DFT results

Ba3Ga2As4 (Pnma) / HSEsol / magnetic moment per formula unit: 0.00 μB
SrEuAg2Cu2Ge4 (C222) / DFT-PBEsol (remark: another spin order may be lower) / net magnetic moment: 6.72 μB/formula unit
Sr2Sc2S5 (Cmcm) / r2SCAN+rVV10 / total magnetic moment: 0.00 μB/formula unit
YHfSi (P4/nmm) / DFT (r2SCAN) (remark: the magnetic order is undecided) / magnetic moment per formula unit: 0.04 μB
alpha-SnSe (Pnma) / DFT (r2SCAN) / net moment per formula unit: 0.00 μB
CeB6 (Pm-3m) / hybrid DFT (HSE06) (remark: other calculations of this phase find no net moment) / net magnetic moment: 1.03 μB/formula unit
Ac3Au3As4 (I-43d) / r2SCAN+rVV10 / total magnetic moment per formula unit: 0.00 μB
trirutile Li2GeF6 / DFT (r2SCAN) / magnetic moment per formula unit: 0.00 μB